Simulation summary

La₆PdAg₅ (space group Cmmm); r2SCAN meta-GGA; plasma frequency 4.28 eV; rms Fermi velocity 4.98 ×10⁵ m/s; resistivity times mean free path 13.9 ×10⁻¹⁶ Ω m²; lowest plasma frequency 3.97 eV; highest plasma frequency 4.59 eV; resistivity times mean free path along best axis 12.0 ×10⁻¹⁶ Ω m²
TiMnAu₄ (space group P4/mmm); r2SCAN meta-GGA; plasma frequency 4.00 eV; rms Fermi velocity 4.91 ×10⁵ m/s; resistivity times mean free path 17.3 ×10⁻¹⁶ Ω m²; lowest plasma frequency 3.75 eV; highest plasma frequency 4.12 eV; resistivity times mean free path along best axis 15.9 ×10⁻¹⁶ Ω m²
Am₂O₂I (space group C2/m); r2SCAN meta-GGA; plasma frequency 0.21 eV; rms Fermi velocity 0.42 ×10⁵ m/s; resistivity times mean free path 516 ×10⁻¹⁶ Ω m²; lowest plasma frequency 0.12 eV; highest plasma frequency 0.27 eV; resistivity times mean free path along best axis 351 ×10⁻¹⁶ Ω m²
Zr₂AuSb₃ (space group P-4m2); r2SCAN meta-GGA; plasma frequency 4.07 eV; rms Fermi velocity 5.45 ×10⁵ m/s; resistivity times mean free path 19.9 ×10⁻¹⁶ Ω m²; lowest plasma frequency 1.98 eV; highest plasma frequency 4.78 eV; resistivity times mean free path along best axis 15.6 ×10⁻¹⁶ Ω m²
CrRhO₄ (space group P2₁/c); r2SCAN+U; plasma frequency 2.08 eV; rms Fermi velocity 3.39 ×10⁵ m/s; resistivity times mean free path 40.7 ×10⁻¹⁶ Ω m²; lowest plasma frequency 1.96 eV; highest plasma frequency 2.14 eV; resistivity times mean free path along best axis 38.8 ×10⁻¹⁶ Ω m²
AgCoSe₂ (space group P2₁/m); r2SCAN meta-GGA; plasma frequency 0.25 eV; rms Fermi velocity 1.57 ×10⁵ m/s; lowest plasma frequency 0.23 eV; highest plasma frequency 0.26 eV
NiAs-type vanadium phosphide (space group P6₃/mmc); r2SCAN meta-GGA; plasma frequency 2.54 eV; rms Fermi velocity 2.94 ×10⁵ m/s; resistivity times mean free path 24.9 ×10⁻¹⁶ Ω m²; lowest plasma frequency 2.20 eV; highest plasma frequency 3.09 eV; resistivity times mean free path along best axis 17.5 ×10⁻¹⁶ Ω m²
MnPt₂Ag (space group P4/mmm); r2SCAN meta-GGA; plasma frequency 4.87 eV; rms Fermi velocity 6.00 ×10⁵ m/s; resistivity times mean free path 13.3 ×10⁻¹⁶ Ω m²; lowest plasma frequency 4.10 eV; highest plasma frequency 5.22 eV; resistivity times mean free path along best axis 11.7 ×10⁻¹⁶ Ω m²
Sc₃Mg₃IrGe₂ (space group P-62m); r2SCAN meta-GGA; plasma frequency 2.79 eV; rms Fermi velocity 3.42 ×10⁵ m/s; resistivity times mean free path 23.4 ×10⁻¹⁶ Ω m²; lowest plasma frequency 2.56 eV; highest plasma frequency 3.19 eV; resistivity times mean free path along best axis 19.4 ×10⁻¹⁶ Ω m²
RuInSn₂ (space group Cmcm); r2SCAN meta-GGA; plasma frequency 3.24 eV; rms Fermi velocity 4.44 ×10⁵ m/s; resistivity times mean free path 22.0 ×10⁻¹⁶ Ω m²; lowest plasma frequency 2.35 eV; highest plasma frequency 3.61 eV; resistivity times mean free path along best axis 16.9 ×10⁻¹⁶ Ω m²
Ti6AuIn (space group Pm-3); r2SCAN meta-GGA; plasma frequency 1.99 eV; rms Fermi velocity 1.60 ×10⁵ m/s; resistivity times mean free path 21.5 ×10⁻¹⁶ Ω m²
BaSrIn₂Sn₂ (space group P6₃/mmc); r2SCAN meta-GGA; plasma frequency 1.35 eV; rms Fermi velocity 4.48 ×10⁵ m/s; resistivity times mean free path 130 ×10⁻¹⁶ Ω m²; lowest plasma frequency 1.03 eV; highest plasma frequency 1.49 eV; resistivity times mean free path along best axis 109 ×10⁻¹⁶ Ω m²
VW (space group P2₁/m); r2SCAN meta-GGA; plasma frequency 6.72 eV; rms Fermi velocity 5.25 ×10⁵ m/s; resistivity times mean free path 6.54 ×10⁻¹⁶ Ω m²; lowest plasma frequency 6.26 eV; highest plasma frequency 7.29 eV; resistivity times mean free path along best axis 5.60 ×10⁻¹⁶ Ω m²
La₂MgCo (space group C2/m); r2SCAN meta-GGA; plasma frequency 2.42 eV; rms Fermi velocity 2.88 ×10⁵ m/s; resistivity times mean free path 26.7 ×10⁻¹⁶ Ω m²; lowest plasma frequency 2.13 eV; highest plasma frequency 2.66 eV; resistivity times mean free path along best axis 22.5 ×10⁻¹⁶ Ω m²
AgAuZn₆ (space group R-3); r2SCAN meta-GGA; plasma frequency 7.09 eV; rms Fermi velocity 11.4 ×10⁵ m/s; resistivity times mean free path 11.8 ×10⁻¹⁶ Ω m²; lowest plasma frequency 7.04 eV; highest plasma frequency 7.19 eV; resistivity times mean free path along best axis 11.7 ×10⁻¹⁶ Ω m²
TiNbO4 (space group Cmmm); r2SCAN+U; plasma frequency 2.51 eV; rms Fermi velocity 3.31 ×10⁵ m/s; resistivity times mean free path 26.9 ×10⁻¹⁶ Ω m²; lowest plasma frequency 2.12 eV; highest plasma frequency 3.13 eV; resistivity times mean free path along best axis 17.5 ×10⁻¹⁶ Ω m²
EuCrAmSnO₆ (space group F-43m); r2SCAN+U; plasma frequency 0.90 eV; rms Fermi velocity 0.58 ×10⁵ m/s; resistivity times mean free path 39.3 ×10⁻¹⁶ Ω m²; spin polarisation of current 100 %
Ti₆In₂C (space group Fm-3m); r2SCAN meta-GGA; plasma frequency 2.26 eV; rms Fermi velocity 1.96 ×10⁵ m/s; resistivity times mean free path 21.4 ×10⁻¹⁶ Ω m²; spin polarisation of current -14 %
CrTeS₄ (space group P2/m); r2SCAN+rVV10; plasma frequency 0.33 eV; rms Fermi velocity 1.22 ×10⁵ m/s; resistivity times mean free path 705 ×10⁻¹⁶ Ω m²; lowest plasma frequency 0.11 eV; highest plasma frequency 0.47 eV; resistivity times mean free path along best axis 378 ×10⁻¹⁶ Ω m²
CoNiCuGa (space group F-43m); r2SCAN meta-GGA; plasma frequency 5.05 eV; rms Fermi velocity 5.36 ×10⁵ m/s; resistivity times mean free path 10.6 ×10⁻¹⁶ Ω m²
Ca2RhIr3Sn4 (space group P-4m2); r2SCAN meta-GGA; plasma frequency 3.57 eV; rms Fermi velocity 4.81 ×10⁵ m/s; resistivity times mean free path 20.1 ×10⁻¹⁶ Ω m²; lowest plasma frequency 2.17 eV; highest plasma frequency 4.09 eV; resistivity times mean free path along best axis 15.3 ×10⁻¹⁶ Ω m²
ScIrZn (space group P-62m); r2SCAN meta-GGA; plasma frequency 3.11 eV; rms Fermi velocity 3.18 ×10⁵ m/s; resistivity times mean free path 17.9 ×10⁻¹⁶ Ω m²; lowest plasma frequency 2.91 eV; highest plasma frequency 3.47 eV; resistivity times mean free path along best axis 15.1 ×10⁻¹⁶ Ω m²
Heusler Pd₂TiSn (space group Fm-3m); r2SCAN meta-GGA; plasma frequency 3.76 eV; rms Fermi velocity 4.00 ×10⁵ m/s; resistivity times mean free path 14.2 ×10⁻¹⁶ Ω m²
Hf₄AuInC₂ (space group P-6m2); r2SCAN meta-GGA; plasma frequency 3.93 eV; rms Fermi velocity 3.98 ×10⁵ m/s; resistivity times mean free path 14.3 ×10⁻¹⁶ Ω m²; lowest plasma frequency 2.28 eV; highest plasma frequency 4.53 eV; resistivity times mean free path along best axis 10.9 ×10⁻¹⁶ Ω m²